Computed values

| compound | space group | method | result |
|---|---|---|---|
| trigonal La3Te2S | P-3m1, #164 | r2SCAN+rVV10 | calculated fundamental gap including spin–orbit effects 0.00 eV |
| orthorhombic La2Pt5Ga3 | Ibam, #72 | DFT-r2SCAN | real part of the relative permittivity at 633 nm -4.3; ε_2 at 633 nm 14 |